Computed values

ZnIn2S4 (space group P63mc) / r²SCAN+rVV10 and r²SCAN / Tr(ε_∞)/3 6.80; vs observed: ZnIn2S4 (phase not stated): electronic permittivity 6 (in the basal plane, 300 K, uniaxial (non-spinel) modification, infrared)
SrCa3(CO3)4 (space group R32) / r2SCAN / Tr(ε_∞)/3 2.58